DFT results

| Formula | Symmetry | System | Method | Result |
|---|---|---|---|---|
| NiSiO₃ | R3̄, no. 148 | -2.25% [0001] uniaxial strain | PBEsol+U+SOC | largest spin moment on one atom 1.752 μB; largest orbital moment on one atom, in size 0.172 μB |
| InVO₃ | R3̄, no. 148 | - | PBEsol+SOC | largest spin moment on one atom 1.801 μB; largest orbital moment on one atom, in size 0.052 μB |
| SrRhAg2F8 | I-4m2 | at 8 GPa | hybrid DFT (HSE06) | largest spin moment on one atom 1.100 μB |
| scheelite-type NbNdO₄ | - | - | DFT (r2SCAN) | largest spin moment on one atom 2.664 μB |